- CsH2PO4 [P21/m]: r²SCAN+rVV10 stiffness matrix element C33 43.5 GPa, stiffness matrix element C44 10.0 GPa, stiffness matrix element C66 11.7 GPa
- V8 W5 [R-3m]: r2SCAN ωp 2.50 eV, rms Fermi velocity ⟨v_F²⟩^(1/2) 2.58 ×10⁵ m/s, resistivity–mean free path product (ρλ) 22.8 ×10⁻¹⁶ Ω m², ħω_p,min 2.47 eV, Drude plasma energy (maximum over directions) 2.51 eV, resistivity × MFP along the best axis 21.5 ×10⁻¹⁶ Ω m²
- β-Mg2V2O7(001)/cubic CsH(111): r²SCAN+rVV10 with HSE06 band edges valence band step from CsH to Mg2V2O7 -3.40 eV, conduction band step from CsH to Mg2V2O7 -2.40 eV
- Al1 O4 V2 [Imma]: r²SCAN+U (remark: the magnetic order is undecided) maximum local magnetic moment 2.16 Bohr magnetons, spontaneous magnetization 0.00 T, magnetic energy difference ΔE = E_other − EFM (lowest-energy other order) -245 meV per magnetic atom
- Co3 Cu1 Ti4 [Pmmm]: TPSS magnetization M 0.24 Bohr magnetons per atom
- Al1 Cu2 Ga1 Sr1 [Imm2]: r2SCAN resistivity–mean free path product along the worst axis 16.5 ×10⁻¹⁶ Ω m²
- Ra2MgPtO6 [Fm-3m]: r2SCAN magnetization M 0.20 Bohr magnetons per atom
- B1 Ta3 W2 (101) [Cmcm]: r2SCAN workfunction 4.77 eV
- P1 Rh1 S4 [P-1]: r²SCAN and r²SCAN+rVV10 static εr 8.5
- wurtzite-derived Zn3MoN4: G0W0 with spin-orbit coupling computed electronic band gap 3.33 eV
- Mn1 Pt8 [I4/mmm]: r2SCAN DOS(EF) (with SOC) 1.02 per eV per atom, E_coh with spin-orbit coupling 5.17 eV per atom
- Ag1 Ca1 La1 Se3 [Cmcm]: r²SCAN+rVV10 convex hull distance ΔE_hull 83 meV/atom, cohesive energy (E_coh) 4.67 eV per atom, crystallographic density Dx 5.57 g/cm³
- C2 Hf5 [P-3m1]: r2SCAN magnetization M 0.00 Bohr magnetons per atom
- Fe17 Mn6 O32 [P2/m]: r²SCAN+U formation enthalpy -1.73 eV per atom
- K2CoSi3O8 [P1]: HSE06 computed electronic band gap 4.37 eV
- Ba1 Ce2 Mn1 S5 [I4/mcm]: r2SCAN Nv at 300 K 6.7e+20 per cm³, separation of the two highest valence bands in the VBM spin channel 0.00 eV, energy offset to the valence-band maximum of the other spin channel 0.87 eV
- Fe1 Mn1 [P4/nmm]: r2SCAN formation enthalpy 0.03 eV per atom
- Ba5 Ga5 Si1 [P-6m2]: N12 density of states within about 0.4 eV of the Fermi energy 0.450 states/eV per atom
- I2 K2 O1 Rb2 [I4/mmm], vacant I site, at the chemical potential limit most favorable to the defect: r²SCAN+rVV10 with HSE06 band edges defect formation energy at the valence band maximum (q = +1) -0.72 eV, defect formation energy at the valence band maximum (q = 0) 0.37 eV, defect formation energy at the valence band maximum (q = -1) 2.72 eV
- Mg2 Zr7 [P-31m]: r2SCAN magnetization M 0.00 Bohr magnetons per atom
- Ag12 Sr2 Zn5 [R-3m]: r2SCAN V/N 19.0 Å3/atom
- Hf2GaSb3 [P-4m2]: PBEsol+SOC phonon energy at 50% accumulation of the 77 K electrical resistivity 13 meV
- Fe8 Mn1 Sc3 [R3m]: r2SCAN spontaneous magnetization 1.33 T, spin polarisation P(EF) -65 %
- ordered Cd0.625Hg0.375S [P3m1], P3m1 configuration, 25% heteroatomic pairs: r2SCAN a 4.181 Å, c lattice constant 27.20 Å, crystallographic density Dx 5.727 g/cm³, average nearest-neighbor distance ⟨dNN⟩ 2.554 Å
- Fe1 Ir4 Ru3 [C2/m], 193Ir nuclear gamma resonance (NGR) spectrum: r2SCAN average Mössbauer isomer shift (IS) referenced to iridium metal 0.63 mm/s
- tetragonal BaHfN2(001)/cubic ScPdSb(100) interface: r²SCAN+rVV10 work of separation 0.80 J/m2, d_min (film–substrate) 2.12 Å, interface dipole -2.02 eV
- ordered Sn0.2Ge0.8S0.2Se0.8 [Cm], neutral vacant Se site (site 4 of 4), 30 atoms per supercell: HSE06 computed largest eigenvalue gap in the neighborhood of the Fermi level 0.483 eV, computed electronic gap between occupied and empty levels 0.483 eV
- Pb1 S4 Sn3 [Pm]: r²SCAN+rVV10 lead 6s occupation number per atom 1.9, barycentre of the filled part of the Pb 6s band referenced to the valence band edge Ev -7.72 eV, lead 6p occupation number per atom 1.6, tin 5s occupation number per atom 1.8, barycentre of the filled part of the Sn 5s band referenced to the valence band edge Ev -5.84 eV, tin 5p occupation number per atom 1.8
- Au3 Sb4 Y3 [I-43d]: r2SCAN computed electronic band gap 0.79 eV
- YHfF7 [P21]: r2SCAN (remark: signs depend on the cell's orientation) Pockels tensor component r22 0.50 pm/V, Pockels tensor component r32 0.23 pm/V, Pockels tensor component r12 -0.15 pm/V, Pockels tensor component r43 0.12 pm/V, Pockels tensor component r52 0.07 pm/V, Pockels tensor component r61 0.04 pm/V
- F-43m InP(110) on Pmc21 AlInN2(100) [wurtzite (11-20)]: r²SCAN+rVV10 with HSE06 band edges valence band step from AlInN2 to InP 0.91 eV, conduction band step from AlInN2 to InP -0.23 eV
- O4 Sn1 Ti1 [Cmmm]: r2SCAN compression modulus 221 GPa